GGA-PBEsol gives trigonal ordered In1.5Ga0.5NAs (P3m1) a unit cell volume (8 atoms) of 160.1 Å³.
r2SCAN+rVV10 gives orthorhombic SnTb2S5 (Pbam) a unit cell volume of 331.0 Å³ and a number of formula units Z of 2.
r²SCAN gives cubic SnSi7 (P-43m) a unit cell volume of 173.9 Å³ and a number of formula units Z of 1.
WC gives Ti3Se2O4 (C2) a unit cell volume (18 atoms) of 439.4 Å³.
GGA-PBE predicts that rhombohedral Sn2SSe (R-3m) has a unit cell volume (hexagonal axes) of 315.9 Å³ and a number of formula units Z of 3.
BEEF-vdW predicts that orthorhombic Zr3CN (Imm2) has a unit cell volume (Z = 2) of 152.8 Å³.
HSE06+D3(BJ) predicts that CdI2-type HfSe2 has a unit cell volume (3 atoms) of 70.20 Å³.
MACE-MPA-0 (machine-learned potential) gives KSrTiBiO6 (F-43m) a unit cell volume (Z = 4) of 547.6 Å³.